{"compound": "Pu3AsO3", "space_group": "R-3", "method": "r²SCAN", "μ_Pu [μ_B]": 4.29, "μ_As [μ_B]": -0.17, "μ_O [μ_B]": -0.05}
{"compound": "YMnPt6", "space_group": "P4/mmm", "method": "r²SCAN", "μ_Mn [μ_B]": 4.14}
{"compound": "Ni(NH3)4(NO2)2", "space_group": "C2/m", "method": "r2SCAN+U+rVV10", "μ_Ni [μ_B]": 1.66}
{"compound": "Rb3NaSc2Cl9", "space_group": "P-3m1", "method": "r2SCAN+rVV10", "μ_Sc [μ_B]": 0.33}
{"compound": "TaV3Te8", "space_group": "R-3m", "method": "r2SCAN+rVV10", "μ_Ta [μ_B]": 0.11, "μ_V [μ_B]": 1.74}
{"compound": "FeSnF6·6H2O", "space_group": "R-3", "method": "r2SCAN+U+rVV10", "μ_Fe [μ_B]": 3.52}
{"compound": "NbVMoFe", "space_group": "F-43m", "method": "r²SCAN", "μ_Nb [μ_B]": -0.35, "μ_V [μ_B]": -1.23, "μ_Mo [μ_B]": 0.41, "μ_Fe [μ_B]": 2.43}
{"compound": "Zr15VO32", "space_group": "P1", "method": "r2SCAN+U", "μ_V [μ_B]": 0.77}